DFT results

[r²SCAN+rVV10] Y2Pt6B in Fm-3m: unit-cell volume = 581.9 Å³, number of formula units Z = 4
[Stillinger-Weber (force field)] Cd₅S₃Se₂ in Cm: volume of the conventional unit cell (20 atoms) = 518.8 Å³, volume per atom = 25.94 Å³
[MACE-MPA-0 (machine-learned potential)] MgZn2-type ScRe₂: unit cell volume (12 atoms) = 209.4 Å³
[SCAN] B2 SnSb: unit cell volume = 53.72 Å³, number of formula units Z = 1, volume per atom = 26.86 Å³